| Compound | Symmetry | Method | Result |
|---|---|---|---|
| HfZrTi2N4 | R-3m | r2SCAN | unit cell volume (hexagonal axes) 256.8 Å³; number of atoms in the cell 24 |
| ScRhAs | P-62m | r2SCAN | unit cell volume (9 atoms) 147.0 Å³ |